crystal  space group  case  method  remark  result
SnGe₃O₄  R3, #146  -  HSE06 hybrid DFT  -  highest zone-centre vibration of the computed cell 506.6 cm⁻¹; energy of mixing from SnO and GeO in the P213 structure -7.657 meV/atom
Cd3In3P3Se2S  Cm  -  r2SCAN meta-GGA  -  highest zone-centre vibration of the computed cell 341.7 cm⁻¹; energy of mixing from CdInPS and CdInPSe in the R3m structure -0.071 meV/atom
Cu₂AuAsSe₄  I-42m, #121  -  HSE03  -  highest zone-centre vibration of the computed cell 263.6 cm⁻¹
Ta4CuAg3Al4  P2/m  -  EAM (force field)  doubtful: it relaxed to a cell whose proportions differ from the given one's by over 8%  highest zone-centre vibration of the computed cell 422.2 cm⁻¹; energy of mixing from TaCuAl and TaAgAl in the Imma structure 6.083 meV/atom
barium strontium nickel sulfide BaSrNi₂S₆  P-6m2, #187  1 + 1 superlattice  MACE-MPA-0 (machine-learned potential)  -  highest zone-centre vibration of the computed cell 321.0 cm⁻¹
YAlIn2F8  P-1  -  r2SCAN meta-GGA  -  highest zone-centre vibration of the computed cell 592.7 cm⁻¹
lanthanum cobalt nickel oxide La₂CoNiO₆  R-3, #148  -  r2SCAN meta-GGA  -  highest zone-centre vibration of the computed cell 575.9 cm⁻¹; largest spin moment on one atom 1.470 μB; energy of mixing from LaNiO3 and LaCoO3 in the R-3c structure -13.58 meV/atom
hafnium tin titanium selenide HfSnTiSe₆  Cm, #8  -  r²SCAN+D3(BJ)  -  highest zone-centre vibration of the computed cell 275.5 cm⁻¹
AgCo₂Al₃ intermetallic  P4/mmm, #123  -  PET-OMat-S (machine-learned potential)  -  highest zone-centre vibration of the computed cell 364.1 cm⁻¹
Mg2CdSe3  Cmc21  -  r2SCAN meta-GGA  -  highest zone-centre vibration of the computed cell 288.3 cm⁻¹; energy of mixing from CdSe and MgSe in the P63mc structure 1.074 meV/atom
LaFCl₂  R3m, #160  -  rVV10  -  highest zone-centre vibration of the computed cell 359.2 cm⁻¹
zinc lead telluride Zn₃PbTe₄  P-43m, #215  -  SevenNet-l3i5+D3(BJ) (machine-learned potential)  -  highest zone-centre vibration of the computed cell 176.5 cm⁻¹; energy of mixing from ZnTe and PbTe in the F-43m structure 47.72 meV/atom
LaSeAt  R-3m, #166  -  rVV10  -  highest zone-centre vibration of the computed cell 171.7 cm⁻¹
Ta₂WZn intermetallic  P4/mmm, #123  -  PET-OMat-S (machine-learned potential)  -  highest zone-centre vibration of the computed cell 211.3 cm⁻¹
Al₄CSO₃  Cmc2₁, #36  -  HSE06 hybrid DFT  -  highest zone-centre vibration of the computed cell 853.6 cm⁻¹; energy of mixing from Al4CO4 and Al4CS4 in the Cmc21 structure -23.87 meV/atom
zinc-blende lead(II) sulfide  -  -  DFT (PBEsol)  -  highest zone-centre vibration of the computed cell 223.8 cm⁻¹